Calculated properties

r²SCAN+rVV10 gives tetragonal CuTl2PSe4 in I-4 an electron effective mass of 0.47 electron masses. r2SCAN predicts that cubic GaIn3F6 in Fm-3m has an electron effective mass of 0.55 electron masses. r2SCAN gives monoclinic Ga2FeSe2S2 in C2 an electron effective mass of 2.80 electron masses. r²SCAN+rVV10 predicts that C17H16N2S3 in P-1 has an electron effective mass of 3.50 electron masses. HSE06 predicts that rhombohedral CoLiSi2O6 in R3 has an electron effective mass of 3.21 electron masses. r²SCAN+rVV10 predicts that triclinic Sn2Cs2Se3 in P-1 has an electron effective mass of 0.66 electron masses. r²SCAN, over all directions gives monoclinic Bi2AgRbO4 in C2/m an electron effective mass of 0.74 electron masses. r2SCAN predicts that monoclinic TiCr2K2S6 in C2/m has an electron effective mass of 3.70 electron masses. r2SCAN predicts that monoclinic Ta2AgBa3O9 in C2/m has an electron effective mass of 2.10 electron masses. r2SCAN gives monoclinic BaNa2Si2O6 in P2_1 an electron effective mass of 0.47 electron masses. r2SCAN gives tetragonal TaAlO4 in I4_1/a an electron effective mass of 2.50 electron masses. rev-vdW-DF2 predicts that orthorhombic GeP in Cmc2_1 has an electron effective mass of 0.32 electron masses. PBEsol predicts that tetragonal La8O8Te3S in P4/mmm has an electron effective mass of 0.61 electron masses. r²SCAN+rVV10 predicts that triclinic C10H16O5 in P1 has an electron effective mass of 1.20 electron masses. r²SCAN+U predicts that triclinic CrTi3Sb2P6O24 in P1 has an electron effective mass of 22.00 electron masses. r²SCAN+rVV10 predicts that orthorhombic MgGdKTe3 in Cmcm has an electron effective mass of 24.00 electron masses.